Simulation summary

With HSE06, we obtain for BaPbIn2N2 [Imma] a unit cell volume of 536.5 Å³ and a number of formula units Z of 4.

Calculations on rhombohedral Hg2AsI [R3m, #160] with vdW-DF-C09 yield a unit cell volume (hexagonal axes) of 370.1 Å³ and a number of formula units Z of 3.